Calculated properties

Ni5SbTe2 (I4/mmm) by r2SCAN+rVV10 -> energy of formation -0.19 eV/atom
silver copper platinum sulfide AgCuPtS2 (P2_1/c, #14) by r2SCAN+rVV10 -> energy of formation -0.15 eV/atom
Ga2B2N3Sb (R3m) by DFT (PBEsol) -> energy of formation -0.06 eV/atom
strontium tantalum oxide Sr3Ta2O8 (C2/c, #15) by DFT (r2SCAN) -> energy of formation -3.24 eV/atom